First-principles data

Within r²SCAN+D3(BJ), Bi2Sb2S2TeSe3 (No. 8) is found to have a volume of the conventional unit cell of 564.3 Å³, a number of formula units Z of 2 and a volume per atom of 28.21 Å³.
Within HISS, In3GaS4Te2 (Cm) is found to have a volume of the conventional unit cell of 589.7 Å³ and a number of atoms in the cell of 20.
Within r²SCAN, Cd3MgS3Te (No. 160) is found to have a volume of the conventional unit cell (hexagonal axes) of 647.5 Å³, a number of formula units Z of 3 and a volume per atom of 26.98 Å³.
GaSbSeTe2 (No. 44) was studied in PBEsol, where its volume of the conventional unit cell (Z = 4) equals 530.5 Å³.